DFT results

Crystal & Space group & Method & Superconducting critical temperature T_c (isotropic Migdal–Eliashberg, r2SCAN) [K] \\
\hline
HoScRu2B4 & Pmn21 & isotropic Eliashberg theory in r²SCAN & 19.1 \\
V₆SiAs & F4₁32 & isotropic Eliashberg theory in r²SCAN & 16.3 \\